First-principles data

RbMnSn3O8 [Cm] by r2SCAN meta-GGA (remark: another spin order may be lower) => total magnetic moment 3.99 μB/formula unit
CrIr3 [R-3m] by vdW-DF-cx (remark: another spin order may be lower) => total spin moment 1.11 μB/formula unit
Ir₄Ga₃Al [#123] by r2SCAN meta-GGA => total spin moment 0.00 μB per formula unit
Ti₂Ta₂Ni₁₁Te [#119] by r2SCAN meta-GGA => total spin moment per formula unit 0.00 μB
InGaSeS [#186] by HSE06+D3 => net moment 0.00 μB per formula unit
BaH(BH₄) [#160] by r2SCAN meta-GGA => total spin moment 0.00 μB per formula unit
A15 niobium stannide [#223] by r2SCAN meta-GGA (remark: the magnetic order is undecided) => magnetic moment 0.5 μB/formula unit
SrNb₂O₄ [#26] by DFT (PBE) => total spin moment 0.00 μB per formula unit
BaPt₂S₃ [#92] by HSE06 hybrid DFT => net moment 0.00 μB/formula unit
ZrFe₂Co₆Al₃ [#71] by r2SCAN meta-GGA => magnetic moment per formula unit 11.00 μB
calcium nitride bromide [#166] by r²SCAN+rVV10 => magnetic moment per formula unit 0.00 μB
NbIrTe4 [P2/m] by r²SCAN+rVV10 => total magnetic moment 0.00 μB/formula unit
Sr₂InN [#63] by r²SCAN+rVV10 => total magnetic moment 0.00 μB per formula unit
beryllium molybdate [#82] by r²SCANh => net magnetic moment 0.00 μB/formula unit
LiBaGaP₂ [#119] by r2SCAN meta-GGA => total spin moment 0.00 μB per formula unit
TiMn₂Te₆ [#164] by rev-vdW-DF2 (remark: another spin order may be lower) => magnetic moment per formula unit 5.34 μB
PtPdCo₃Ni [#160] by DFT (PBEsol) (remark: another spin order may be lower) => total spin moment 6.63 μB/formula unit
EuMg₂Bi₂ [#164] by DFT (PBE) => total magnetic moment 7.0 μB/formula unit
Ta₄Ni₉Cu₃ [#25] by DFT (PBEsol) => magnetic moment per formula unit 0.00 μB
AgMnF₃ [#221] by SCAN (remark: other calculations of this phase find no net moment) => magnetic moment 4.89 μB/formula unit
tetragonal ZrOS [P4/nmm] by r2SCAN meta-GGA => net moment per formula unit 0.00 μB
TcRu3 [P63/mmc] by r2SCAN meta-GGA => total magnetic moment 0.00 μB/formula unit
tetragonal copper cadmium germanium selenide by r²SCAN+rVV10 => net moment 0.00 μB per formula unit
KGd(CO₃)₂ [#26] by r2SCAN meta-GGA (remark: the magnetic order is undecided) => total spin moment 7.0 μB per formula unit